compound & symmetry & case & functional & remark & result & measured \\
\hline
Sc3NiCu2Al3 & P-62m & - & DFT-r2SCAN & - & incompressibility 109 GPa & - \\
TaWRu4Rh2 & P4/mmm & - & DFT-r2SCAN & - & computed band gap 0.00 eV & - \\
K3Ca2BiO6 & C2/m & - & DFT-HSE06 & - & computed band gap 3.34 eV & - \\
Rb6AuH3Cl2 & C2/m & - & r2SCAN+rVV10 & - & electron density-of-states effective mass 1.6 m₀; conduction band effective density of states N_c at 300 K 5.1e+19 cm⁻³; energy separation to the next conduction band 0.75 eV; hole effective mass 5.4 m₀; density of states effective mass of holes 6.6 m₀; 300 K effective density of valence-band states N_V 4.2e+20 cm⁻³ & - \\
ZnSnF4 & C2/c & - & DFT-r2SCAN & - & average Bader charge of Zn 1.50 e; average Bader charge of Sn 1.65 e; average Bader charge of F -0.79 e & - \\
ZrTi2PdN & P4/mmm & - & DFT-r2SCAN & - & V_zz at the Zr nucleus -11.0 ×10²¹ V/m²; (V_xx − V_yy)/V_zz at the Zr site 0.00; magnitude of C_Q(Zr) 46.8 MHz; maximum zirconium nuclear quadrupole resonance (NQR) frequency 14.0 MHz; V_zz at the Ti nucleus -9.25 ×10²¹ V/m²; (V_xx − V_yy)/V_zz at the Ti site 0.07 & - \\
amorphous indium zinc aluminum oxide (In0.57Zn0.29Al0.14O1.355) & - & - & r2SCAN+rVV10 & a learned potential made the glass & mass density (ρ) 6.16 g cm⁻³ & - \\
ThPtGa & P-62m & - & DFT-r2SCAN & - & V_zz at the Th nucleus -18.1 ×10²¹ V/m²; magnitude of C_Q(Th) 1361 MHz; maximum thorium nuclear quadrupole resonance (NQR) frequency 407 MHz; V_zz at the Ga nucleus -3.94 ×10²¹ V/m²; (V_xx − V_yy)/V_zz at the Ga site 0.68 & - \\
Sc3PtAg2 & P4/mmm & - & DFT-r2SCAN & - & minimum Sc–Pt interatomic distance 2.85 Å; minimum Sc–Ag interatomic distance 2.94 Å & - \\
Bi3O4F & P2/c & free carriers (electrons) & r2SCAN with spin–orbit coupling & - & peak τ-scaled power factor σS²/τ at 300 K under the constraint abs(S) ≥ 100 μV K⁻¹ 3.2 ×10¹⁰ W/(m K² s); peak τ-scaled power factor σS²/τ at 600 K under the constraint abs(S) ≥ 100 μV K⁻¹ 15 ×10¹⁰ W/(m K² s) & - \\
Ca3Pd2Sn7 & Cmmm & - & DFT-r2SCAN & - & density of states at the Fermi level 0.40 per eV per atom & - \\
Ti2GaN & P63/mmc & +0.8% uniaxial strain along [1-100] & DFT-HSE06 & - & electronic DOS in a window of about ±0.2 eV centered on the Fermi energy 0.321 states/eV per atom; E_strained − E_unstrained 0.709 meV atom⁻¹; uniaxial stress σ (positive in tension) 2.110 GPa & - \\
BiAl(BO3)2 & C2 & evaluated at temperature T = 300 K & DFT-r2SCAN & - & frequency at which the normalised accumulated lattice thermal conductivity reaches 50% 41 cm^-1 & - \\
HfTiZrSn & P4mm & - & DFT-PBEsol & - & heat of formation -0.26 eV atom⁻¹ & - \\
La3AgSiSe7 & P6_3 & missing La atom (v_La), growth conditions giving the lowest defect formation energy & r2SCAN with HSE06 band edges & further charges may be stable & formation energy E_f of the defect with charge +1 for a Fermi level at the top of the valence band 1.70 eV; formation energy E_f of the defect with charge -1 for a Fermi level at the top of the valence band 3.13 eV; formation energy E_f of the defect with charge -2 for a Fermi level at the top of the valence band 3.64 eV; formation energy E_f of the defect with charge -3 for a Fermi level at the top of the valence band 4.57 eV & - \\
ScZr5 & Amm2 & - & DFT-r2SCAN & - & hyperbolic window width 0.00 eV; average interband ε₂ between 800 and 2500 nm 46 & - \\
Ag3Cu2 & P4/nmm & - & DFT-HSE06 & - & computed band gap 0.00 eV & - \\
Li3Zn & Fm-3m & - & DFT-r2SCAN & - & electronic DOS in a window of about ±0.2 eV centered on the Fermi energy 0.417 states/eV per atom; mean Fermi velocity ⟨v_F⟩ 8.111 10⁵ m/s; shear modulus (VRH average) 8.46 GPa; isotropic Young's modulus in the Voigt–Reuss–Hill (VRH) scheme 22.71 GPa; C11 26.49 GPa; C12 22.89 GPa & - \\
Ga2AlB2N5 & R3m & - & DFT-PBEsol & - & wavenumber of the lowest-lying optical phonon at the Brillouin zone centre (negative if imaginary) 94.21 cm^-1 & - \\
ScCo2NiC & P4/mmm & - & DFT-r2SCAN & - & a-axis length 3.760 Å; unit cell dimension c 3.881 Å & - \\
YZnAsO & P4/nmm & missing Y atom (v_Y) & DFT-HSE06 & - & (1-/0) defect level above the top of the valence band 0.00 eV; (1-/0) defect level below the bottom of the conduction band 1.79 eV; (2-/1-) defect level above the top of the valence band 0.03 eV; (2-/1-) defect level below the bottom of the conduction band 1.76 eV; (3-/2-) defect level above the top of the valence band 0.08 eV; (3-/2-) defect level below the bottom of the conduction band 1.72 eV & - \\
InOF & Fddd & - & r2SCAN with spin–orbit coupling & - & spin splitting ΔE_VB 0.00 meV; valence-band spin-splitting coefficient α 0.00 eV Å; CB spin splitting 0.00 meV; k-linear conduction-band spin-splitting coefficient 0.00 eV Å & - \\
Ga2Te5 & I4/m & evaluated at temperature T = 300 K & r2SCAN+rVV10 & - & cubic anharmonicity of the forces at classical thermal amplitudes as a percentage of the harmonic term 18; four-phonon percentage of the total scattering rate of heat-carrying phonons 7; percentage contribution of tunneling to thermal conductivity 2 & - \\
La2CoSn4 & Amm2 & - & DFT-r2SCAN & - & modulus of rigidity (G) 36 GPa; tensile modulus 90 GPa & - \\
Li4In2Al2Se3S5 & P1 & (100)-plane biaxial strain: +1% & DFT-HSE06 & - & computed minimum direct band gap 3.567 eV & - \\
Sc5Ga3 & P6_3/mcm & - & vdW-DF-cx & - & a-axis length 8.025 Å; unit cell dimension c 5.864 Å & a = 8.067, c = 6.036 Å (Si3Mn5 type) \\
CuNb13O33 & C2/m & O interstitial (O_i) & r2SCAN with HSE06 band edges & further charges may be stable; By its imaginary polar vibration the perfect crystal would distort at 0 K, and these numbers are for the undistorted form & 0–0 transition energy for hole capture starting from charge state -2 1.51 eV; lattice relaxation energy for hole capture by the -2 charge state 0.78 eV; PL peak position for radiative hole capture by the -2 charge state 0.72 eV; free-to-bound emission linewidth at 300 K (hole capture in charge state -2) 0.56 eV & - \\
MgAu6 & P4/mmm & - & DFT-r2SCAN & - & Au-5d N(E_F) per eV per Au atom 0.071 & - \\
TiMn2 & P6_3/mmc & - & DFT-r2SCAN & - & Ti RMS displacement per axis at 298 K 0.068 Å; Mn RMS displacement per axis at 298 K 0.067 Å & - \\
rock-salt GdBi & - & (001) facet, 15.7 Å thick layer & DFT-PBEsol & - & average nearest-neighbor distance 3.113 Å; extent of the slab's atomic coordinates along the surface normal 12.84 Å; min. internuclear distance 3.064 Å & - \\
Tl2AgCrS4 & C2/c & - & DFT-HSE06 & - & computed band gap 0.23 eV & - \\
monoclinic HfO2 & P2_1/c & Y–Sn complex (Y_Hf–Sn_Hf) & PBE0 & the host may rearrange around Y_Hf(+1) & binding energy E_b (Sn_Hf⁰ + Y_Hf¹⁺ → (Sn_Hf–Y_Hf)¹⁺, energy released on pairing) 0.24 eV & - \\